Br₂CsRb in P4/mmm, tetragonal by HSE06 -> calculated bandgap energy 5.59 eV
AlGaN₂ in R3m, rhombohedral by PBEsol -> Debye temperature from elastic constants 722.7 K
MoO₃-II in P2₁/m, monoclinic, 2D sheet, 2L by HSEsol -> surface IP 9.62 eV [lab value: MoO3 (Pnma): surface ionisation energy = 9.5 eV]
LiSc2SbTe2 in P-3m1 by r2SCAN -> volumetric mass density 5.05 g cm⁻³, crystal binding energy relative to isolated atoms 4.07 eV per atom, density of states at the Fermi level 0.055 per eV per atom